Calculated properties

r²SCAN+rVV10 predicts that Cs₂GeOSeS (C2/m) has a cell volume V (24 atoms) of 757.9 Å³.
DFT-PBE gives W2MoO9 (P-3m1) a conventional cell volume (12 atoms) of 168.3 Å³.
DFT-r2SCAN predicts that TiNb₂Pt (P4₂/mmc) has a cell volume V of 134.8 Å³, a number of atoms in the cell of 8 and a volume per atom of 16.85 Å³.
DFT (LDA) gives BeZn₃Hg₃S₇ (R3m) a volume of the unit cell (hexagonal axes, Z = 3) of 857.0 Å³.
r²SCAN+rVV10 gives Cu₂HfBr₆ (R-3) a conventional cell volume (hexagonal axes) of 710.6 Å³ and a number of atoms in the cell of 27.
PET-MAD-S 1.6 (machine-learned potential) predicts that TiSiC₂ (P3m1) has a unit cell volume of 46.86 Å³ and a number of formula units Z of 1.
DFT-PBE predicts that MgO (Fm-3m) has a cell volume V of 78.64 Å³ and a number of formula units Z of 4.
DFT-r2SCAN predicts that Ti₄RuPd (P4/mmm) has a cell volume V of 92.95 Å³ and a number of formula units Z of 1.
DFT-PBEsol gives Co₂CuPtIr₂Si₆ (Pm) (remark: doubtful: the cells may differ in a second way, such as a distortion that only some of them made, so their differences needn't come from the stated change) a conventional cell volume of 166.6 Å³ and a number of atoms in the cell of 12.
DFT-PBEsol predicts that SrCaNb₂O₆ (Pmn2₁) has a cell volume V of 250.2 Å³ and a number of formula units Z of 2.
DFT (LDA) gives Au₃Ag₃In₂Sn (P3m1) a unit cell volume of 191.1 Å³ and a number of formula units Z of 1.
DFT-PBEsol predicts that Ti₇O₈N₃ (C2/m) has a volume of the unit cell (Z = 2) of 380.5 Å³.
DFT-r2SCAN gives cubic KTaO₃ a cell volume V (5 atoms) of 63.81 Å³.
rMS-RPBEl gives Hf4NiAl (I422) a unit cell volume (Z = 2) of 225.4 Å³.
SevenNet-l3i5 (machine-learned potential) gives Mg4ZnCdO6 (C2/m) a unit cell volume (Z = 2) of 251.1 Å³ and a volume per atom of 10.46 Å³.
DFT-r2SCAN predicts that NiPtSi2 (Pmn21) has a unit-cell volume of 108.7 Å³, a number of atoms in the cell of 8 and a volume per atom of 13.59 Å³.